Computed values

Ga$_3$CrTe$_6$ (P$\bar{3}$1m) / HSE06+D3 / volumetric mass density: 6.00 g/cm³
HgCd$_2$Te$_2$S (Cmc2$_1$) / r2SCAN+rVV10 / volumetric mass density: 6.32 g/cm³ / decomposition energy ΔE$_d$ (compound minus competing phases): 55 meV/atom / atomization energy per atom: 2.33 eV atom⁻¹
KU2Se6 (C2/m) / r2SCAN+rVV10 / volumetric mass density: 6.71 g/cm³ / atomization energy per atom: 4.61 eV atom⁻¹
Ta5AuC4 (R-3m) / r2SCAN / volumetric mass density: 15.17 g/cm³ / atomization energy per atom: 7.97 eV atom⁻¹ / electronic density of states at the Fermi level N(E$_F$): 0.464 per eV per atom
non-crystalline 52.6SiO$_2$-42.1CaO-5.3P$_2$O$_5$ (mol%) / r2SCAN+rVV10 (remark: a learned potential made the glass) / specific mass: 2.74 g/cm³
RbInTe$_2$ (I4/mcm) / r2SCAN / volumetric mass density: 5.06 g/cm³ / decomposition energy ΔE$_d$ (compound minus competing phases): -65 meV/atom / atomization energy per atom: 2.83 eV atom⁻¹
Sr2ZnWO6 (I4/m) / r2SCAN / volumetric mass density: 6.93 g/cm³
In$_3$Ta$_2$O$_6$ (C2/m) / r2SCAN+rVV10 / volumetric mass density: 7.57 g/cm³ / decomposition energy ΔE$_d$ (compound minus competing phases): 65 meV/atom / atomization energy per atom: 6.03 eV atom⁻¹ / electronic density of states at the Fermi level N(E$_F$): 0.12 per eV per atom
La$_2$Rh$_3$ZnSn$_4$ (P$\bar{4}$m2) / r2SCAN / volumetric mass density: 8.43 g/cm³
Mg4V2O9 (P-3c1) / r2SCAN / volumetric mass density: 3.83 g/cm³ / decomposition energy ΔE$_d$ (compound minus competing phases): 70 meV/atom / atomization energy per atom: 5.57 eV atom⁻¹
Ag$_2$SiS$_3$ (Cc) / r2SCAN+rVV10 / volumetric mass density: 4.66 g/cm³ / decomposition energy ΔE$_d$ (compound minus competing phases): 1 meV/atom / atomization energy per atom: 3.86 eV atom⁻¹ [expt.: Ag2SiS3 (monoclinic, P21/c): density = 4.3988 g/cm³ (calculated from X-ray cell)]
ReAu$_{11}$Bi$_6$Sb$_{12}$Te$_6$ (P$\bar{3}$) / r2SCAN / volumetric mass density: 10.19 g/cm³ / decomposition energy ΔE$_d$ (compound minus competing phases): 72 meV/atom / atomization energy per atom: 2.90 eV atom⁻¹ / electronic density of states at the Fermi level N(E$_F$): 0.44 per eV per atom
KNa3Al4Te6 (C2/m) / r2SCAN / volumetric mass density: 3.69 g/cm³ / decomposition energy ΔE$_d$ (compound minus competing phases): 9 meV/atom / atomization energy per atom: 3.12 eV atom⁻¹
Sm$_{10}$Sb$_3$Te$_3$ (P$\bar{6}$2m) / r2SCAN+rVV10 / volumetric mass density: 8.18 g/cm³ / decomposition energy ΔE$_d$ (compound minus competing phases): 2 meV/atom / electronic density of states at the Fermi level N(E$_F$): 0.53 per eV per atom
Ca$_3$Ag$_4$Ga$_4$ (Immm), treated as non-magnetic / r2SCAN / volumetric mass density: 5.91 g/cm³ / atomization energy per atom: 2.99 eV atom⁻¹ / electronic density of states at the Fermi level N(E$_F$): 0.625 per eV per atom
CaFe2Ni3 (P6/mmm) / PBEsol / volumetric mass density: 6.63 g/cm³ / decomposition energy ΔE$_d$ (compound minus competing phases): 106 meV/atom / electronic density of states at the Fermi level N(E$_F$): 0.61 per eV per atom
non-crystalline Al$_{0.59}$Si$_{0.41}$O$_{1.097}$N$_{0.406}$ / r2SCAN+rVV10 (remark: a learned potential made the glass) / gravimetric density: 2.964 g/cm³ / Young modulus: 158.720 GPa / mean number of nearest neighbours around a cation: 4.234 / average distance between bonded atoms: 1.767 Å / energy of formation ΔE$_f$: -2.539 eV atom⁻¹
Sr$_3$LaO$_4$ (P4/mmm) / r2SCAN / volumetric mass density: 5.66 g/cm³ / decomposition energy ΔE$_d$ (compound minus competing phases): 44 meV/atom / electronic density of states at the Fermi level N(E$_F$): 0.17 per eV per atom
HfAlNbN3 (P3m1, trigonal) / r2SCAN / volumetric mass density: 9.087 g/cm³ / mean nearest-neighbour (NN) spacing: 2.118 Å / lattice parameter a: 3.069 Å / c-axis length: 7.625 Å / mean bond length between the Al site and its 6 nearest neighbours: 2.094 Å
a-Fe$_{45}$Co$_{35}$B$_{15}$Zr$_5$ / r2SCAN (remark: a learned potential made the glass) / specific mass: 7.76 g/cm³
Mn$_2$CoGa (Imm2) / r2SCAN / volumetric mass density: 7.53 g/cm³ / decomposition energy ΔE$_d$ (compound minus competing phases): 41 meV/atom / electronic density of states at the Fermi level N(E$_F$): 0.29 per eV per atom
NiRh$_2$Sb$_3$ (P2$_1$/m) / r2SCAN+rVV10 / volumetric mass density: 9.72 g/cm³ / decomposition energy ΔE$_d$ (compound minus competing phases): 8 meV/atom / atomization energy per atom: 4.60 eV atom⁻¹ / electronic density of states at the Fermi level N(E$_F$): 0.42 per eV per atom
BiSbO3 (P21/c) / r2SCAN / volumetric mass density: 7.52 g/cm³ / atomization energy per atom: 4.00 eV atom⁻¹
Sr2GdMoO6 (P21/c) / r2SCAN+U / volumetric mass density: 6.14 g/cm³ / decomposition energy ΔE$_d$ (compound minus competing phases): 10 meV/atom